Computed values

Compound  Space group  Method  Result
Ag3In3Sn2  Pm  DFT (PBEsol)  cell volume V (8 atoms) 182.7 Å³
In2SnBr4  C2/m  DFT (PBEsol)  unit cell volume (14 atoms) 516.8 Å³; volume per atom 36.91 Å³
Ba2SnPbO6  P4/mmm  BLYP  cell volume V 168.0 Å³; number of formula units Z 1
C2FMg2Mo  P-6m2  DFT (PBEsol)  volume of the unit cell 72.78 Å³; number of formula units Z 1
F2O2ScY  P2_1  r2SCAN meta-GGA  unit-cell volume 153.7 Å³; number of atoms in the cell 12
CrHfN3Zr  P3m1  MACE-MPA-0 (machine-learned potential)  unit cell volume 64.14 Å³; number of atoms in the cell 6; volume per atom 10.69 Å³
Au8Sn  I4/mmm  SevenNet-l3i5 (machine-learned potential)  unit-cell volume (Z = 2) 338.0 Å³
wurtzite ClCu  P6_3mc  DFT-LDA  unit-cell volume (4 atoms) 72.42 Å³
CaPt6B2  P6/mmm  r2SCAN meta-GGA  cell volume V 146.9 Å³; number of atoms in the cell 9
Zn3Sn2Se5  I4/mmm  r2SCAN meta-GGA  unit cell volume 445.5 Å³; number of formula units Z 2
CaGaLaMgO5  P2_12_12_1  HSE06 hybrid DFT  unit-cell volume (Z = 4) 472.0 Å³
SrLaSbS  R3m  TM  cell volume (hexagonal axes) 372.1 Å³; number of formula units Z 3